Formula & Space group & Theory & Result \\
\hline
Cd₃SeS₂ & P3̄m1, no. 164 & r2SCAN+rVV10 & unit cell volume (Z = 1) 125.1 Å³ \\
BaYPb & I4/mmm, no. 139 & r2SCAN & volume of the conventional unit cell 459.3 Å³; number of formula units Z 4 \\
ordered Si₀.₅Sn₀.₅ & Pm3̄m, no. 221 & PET-OMat-S (machine-learned potential) & unit cell volume 43.05 Å³; number of atoms in the cell 2 \\
SrCaSn₄Se₆ & C2/m, no. 12 & PET-OMAD-S (machine-learned potential) & unit cell volume 648.4 Å³; number of formula units Z 2 \\
Bi₁₄Fe₁₂MoO₄₂ & C2, no. 5 & r2SCAN+rVV10 & unit cell volume 1846 Å³; number of formula units Z 2 \\
Na₂Li₂HfO₄ & C2/m, no. 12 & LDA & cell volume 205.9 Å³; number of formula units Z 2 \\
VGe & P2₁3, no. 198 & r2SCAN & volume of the conventional unit cell 113.5 Å³; number of formula units Z 4 \\
beta-elemental tin & - & MACE-MPA-0 (machine-learned potential) & unit-cell volume (4 atoms) 113.7 Å³; volume per atom 28.44 Å³ \\
Pd₁₆B₃ & C2/c, no. 15 & r2SCAN & unit-cell volume 1056 Å³; number of formula units Z 4; volume per atom 13.90 Å³ \\
Ta4NbAu & Amm2 & HSEsol & volume of the conventional unit cell (12 atoms) 207.7 Å³ \\
Al & Fm-3m & PBEsol & conventional cell volume (4 atoms) 64.55 Å³; volume per atom 16.14 Å³ \\
HfNbRh₆ & P4/mmm, no. 123 & r2SCAN & unit cell volume (8 atoms) 117.7 Å³ \\